According to r2SCAN+rVV10, C28H18N4O8Zn2 (P-1, #2) has an incompressibility of 21 GPa.

At the GGA-PBEsol level, tantalum tetraboride (P6_3/mmc, #194) shows an incompressibility of 270 GPa.

At the r2SCAN meta-GGA level, Hf4Ni3Rh (Pmm2, #25) shows an incompressibility of 165 GPa.

According to r2SCAN meta-GGA, TiV2N3 (R-3m) has an incompressibility of 323 GPa.

According to GGA-PBEsol, TiTaCu2 (P2/m, #10) has an incompressibility of 151 GPa.

At the r2SCAN meta-GGA level, Ca3Mo2O7 (Cmc2_1, #36) shows an incompressibility of 157 GPa.

According to r2SCAN meta-GGA, AgBe4Cd3Sn8P16 (I-4, #82) has an incompressibility of 72 GPa.

At the r2SCAN meta-GGA level, Li7Cu2N3 (R-3m, #166) shows an incompressibility of 72 GPa.